Simulation summary

Within r2SCAN, CdGaSc (space group P-6m2) is found to have a cell volume V of 58.84 Å³ and a number of atoms in the cell of 3.

GaN3SnSr2 (space group P21/c) was studied in r2SCAN, where its cell volume V equals 459.8 Å³ and its number of formula units Z equals 4.

Within vdW-DF3-opt1, S2Se4Ta2Ti (space group P3m1) is found to have a cell volume V (Z = 1) of 191.9 Å³.

SnO2 (space group P6422) was studied in PBE, where its cell volume V (9 atoms) equals 209.4 Å³.

Within r2SCAN+rVV10, As2F16MgXe2 (space group Pbam) is found to have a cell volume V (42 atoms) of 664.4 Å³.

low-temperature lithium arsenate was studied in PET-OMAD-S (machine-learned potential), where its cell volume V (16 atoms) equals 169.0 Å³ and its volume per atom equals 10.56 Å³.

Within HSE06, BiCuMg2O16W4 (space group P2/c) is found to have a cell volume V of 580.8 Å³ and a number of atoms in the cell of 48.

PtCoOSe (space group R3m) was studied in PBE, where its cell volume V (hexagonal axes, 12 atoms) equals 170.6 Å³.